First-principles data

IrPd₃Pt₄ (space group I4/mmm) by DFT-r2SCAN → E_above_hull 46 meV/atom, cohesive energy of the solid 5.25 eV/atom, density of states at the Fermi level 1.55 per eV per atom, unrenormalised electronic heat capacity coefficient 29.28 mJ/(mol K²), calculated density 17.92 g/cm3, E_form (SOC) 0.007 eV/atom
N₂UZr (space group R3̄m) by DFT-r2SCAN → E_above_hull 0.0 meV/atom, cohesive energy of the solid 6.97 eV/atom, density of states at the Fermi level 0.37 per eV per atom, unrenormalised electronic heat capacity coefficient 3.52 mJ/(mol K²), calculated density 11.11 g/cm3, E_form (SOC) -1.797 eV/atom